DFT results

* Rh<sub>3</sub>Mg<sub>9</sub>La (space group C2/m, no. 12): r2SCAN meta-GGA cell volume V (Z = 2) 516.4 Å³, volume per atom 19.86 Å³
* Sc<sub>2</sub>La<sub>2</sub>Si<sub>3</sub> (space group P-6m2, no. 187): DFT-LDA cell volume V 192.5 Å³, number of atoms in the cell 7
* KRb₂CsS₂ (space group P4̄m2): PET-OMat-S+D3(BJ) (machine-learned potential) cell volume V 230.9 Å³, number of formula units Z 1
* InCd<sub>3</sub> (space group Pm-3m, no. 221): r2SCAN meta-GGA cell volume V 90.78 Å³, number of formula units Z 1, volume per atom 22.69 Å³
* AlB2-type tungsten diboride: MS-PBEl cell volume V (3 atoms) 26.33 Å³, volume per atom 8.778 Å³
* AgMn<sub>2</sub> (space group I4/mmm, no. 139): MACE-MPA-0 (machine-learned potential) (remark: not the ground state) cell volume V 88.35 Å³, number of formula units Z 2
* PtAu (space group Pm-3m): rSCAN cell volume V 33.15 Å³, number of formula units Z 1
* CoAuS<sub>2</sub> (space group P2/c, no. 13): PET-OMat-S (machine-learned potential) cell volume V 134.8 Å³, number of formula units Z 2
* NaCa3RuO6 (space group R-3c): r2SCAN meta-GGA cell volume V (hexagonal axes) 817.7 Å³, number of formula units Z 6, volume per atom 12.39 Å³
* zinc-blende manganese telluride: r2SCAN meta-GGA (remark: not the ground state) cell volume V 259.7 Å³, number of formula units Z 4, volume per atom 32.46 Å³
* NiCuCa<sub>2</sub>Ge<sub>2</sub> (space group P-4m2, no. 115): r2SCAN+rVV10 cell volume V (Z = 1) 115.2 Å³, volume per atom 19.19 Å³
* Co<sub>4</sub>MgScB<sub>4</sub> (space group P4/mmm, no. 123): r2SCAN meta-GGA cell volume V (Z = 1) 98.70 Å³
* CdZnTe2 (space group P3m1): DFT (PBEsol) cell volume V 124.0 Å³, number of formula units Z 1
* Sn<sub>2</sub>PbS<sub>3</sub> (space group Immm, no. 71): PET-OMat-S (machine-learned potential) cell volume V 308.1 Å³, number of formula units Z 2
* Zr<sub>2</sub>HfGeSe<sub>8</sub> (space group Pmm2, no. 25): DFT (PBE) cell volume V 355.3 Å³, number of formula units Z 1, volume per atom 29.61 Å³
* Nowotny–Juza MgLiAs: DFT (PBEsol) cell volume V 234.1 Å³, number of formula units Z 4